DFT results

[LDA] AlB (space group R-3m), on the lattice of MgB: near-Fermi-level density of states (DOS, window half-width ≈ 0.2 eV) = 0.217 states/eV per atom, average vF = 12.40 10⁵ m/s
[r2SCAN] VIrSi (space group P-62m): near-Fermi-level density of states (DOS, window half-width ≈ 0.2 eV) = 0.366 states/eV per atom, spin polarization near the Fermi level = 2.54 %, largest single-site spin moment (m_max) = 1.633 μ_B
[HSE06] Co2PtNi2, (10-11)-oriented film, about 9 Å thick (on the ordered crystal's own axes), with Pd for the outermost Co: near-Fermi-level density of states (DOS, window half-width ≈ 0.2 eV) = 0.306 states/eV per atom, spin polarization near the Fermi level = -9.16 %, largest single-site spin moment (m_max) = 2.195 μ_B
[rSCAN] In2AlNSb2 (space group P3m1): near-Fermi-level density of states (DOS, window half-width ≈ 0.2 eV) = 0.162 states/eV per atom
[r2SCAN] Ta3SnC4 (space group Pm): near-Fermi-level density of states (DOS, window half-width ≈ 0.2 eV) = 0.420 states/eV per atom
[PBEsol] LaMn2GeSi (space group I4mm), +1.5% biaxial strain in the (001) plane, other dimensions held: near-Fermi-level density of states (DOS, window half-width ≈ 0.2 eV) = 0.659 states/eV per atom, spin polarization near the Fermi level = -19.76 %, largest single-site spin moment (m_max) = 1.944 μ_B, MCA energy (positive for easy-axis anisotropy) = 0.391 meV atom⁻¹, magnetocrystalline anisotropy constant K (K > 0 for an easy axis) = 3.590 MJ/m³, orbital moment of the most magnetic element = 0.028 μ_B
[PBEsol] Cu4SnSb (space group P4/mmm), on the lattice of Ag4SnSb: near-Fermi-level density of states (DOS, window half-width ≈ 0.2 eV) = 0.411 states/eV per atom
[r2SCAN] Ca2Au4GaGe3 (space group P-4m2), +0.5% uniaxial strain along [001]: near-Fermi-level density of states (DOS, window half-width ≈ 0.2 eV) = 0.390 states/eV per atom
[PBEsol] AgMnS2 (space group P6_3/mmc), on the lattice of AgNiS2 (remark: doubtful): near-Fermi-level density of states (DOS, window half-width ≈ 0.2 eV) = 0.390 states/eV per atom
[PBEsol] CaMg6Zn6(10-11) surface (space group P6/mmm), 12.6 Å film (remark: doubtful): near-Fermi-level density of states (DOS, window half-width ≈ 0.2 eV) = 0.364 states/eV per atom
[LDA] AlB2P2As, (100) film, about 9 Å thick (on the ordered crystal's own axes), with N for the outermost As: near-Fermi-level density of states (DOS, window half-width ≈ 0.2 eV) = 0.128 states/eV per atom
[r2SCAN] α-hafnium metal: near-Fermi-level density of states (DOS, window half-width ≈ 0.2 eV) = 0.669 states/eV per atom